DFT results

- Sr2RuRhSi2 (P-4m2): r²SCAN n(Ru 4d) per atom summed over filled states 7.7, E<sub>F</sub>-referenced center of mass of the occupied Ru 4d partial DOS -2.61 eV, n(Rh 4d) per atom summed over filled states 8.5, E<sub>F</sub>-referenced center of mass of the occupied Rh 4d partial DOS -3.23 eV, n(Si 3p) per atom summed over filled states 3.1, E<sub>F</sub>-referenced center of mass of the occupied Si 3p partial DOS -3.12 eV
- Zr2CuSb3 (P-4m2): r²SCAN n(Sb 5p) per atom summed over filled states 3.6, E<sub>F</sub>-referenced center of mass of the occupied Sb 5p partial DOS -2.76 eV